Computed values

La5ZnSe4 (I4/mmm) was studied in r2SCAN+rVV10, where its shortest La–Se bond length equals 3.02 Å and its shortest La–Zn bond length equals 3.04 Å. Within r2SCAN+rVV10, TlBiCdBr6 (P-31c, no. 163) is found to have a formation energy relative to the convex hull of 33 meV atom⁻¹, a crystal binding energy relative to isolated atoms of 2.59 eV/atom, a theoretical density of 5.26 g/cm^3 and a ΔE_f with SOC of -0.845 eV/atom. Within r2SCAN+rVV10, CaAu2S2 (I4_1/amd, no. 141) is found to have a theoretical density of 7.62 g/cm^3 and a crystal binding energy relative to isolated atoms of 4.15 eV/atom. PtAl (C2/m, no. 12) was studied in DFT-r2SCAN, where its ρλ along the worst axis equals 41.6 ×10⁻¹⁶ Ω m². Within DFT-r2SCAN, Hf2Ta3Ru (P6_3/mmc, no. 194) is found to have an optical reflectivity R at 450 nm of 52 %, an optical reflectivity R at 550 nm of 62 %, an optical reflectivity R at 633 nm of 64 % and an optical reflectivity R at 650 nm of 64 %. ScNbMoGa (P4mm, no. 99) (+0.5% biaxial strain in the (110) plane) was studied in HISS, where its softest optical mode frequency at q = 0 (negative if unstable) equals 85.09 cm⁻¹. Within DFT-r2SCAN, W4BeB3 (Pmm2, no. 25) is found to have an interband contribution to ε_2 at 0.5 eV of 72, an interband contribution to ε_2 at 0.75 eV of 41, an interband contribution to ε_2 at 1 eV of 34, an interband contribution to ε_2 at 1.25 eV of 27, an interband contribution to ε_2 at 1.5 eV of 24 and an interband contribution to ε_2 at 2 eV of 18. Within r2SCAN+rVV10, a Bi3InSe6(10-17) slab (R3m, no. 160) is found to have a surface energy of 0.5 J m-2.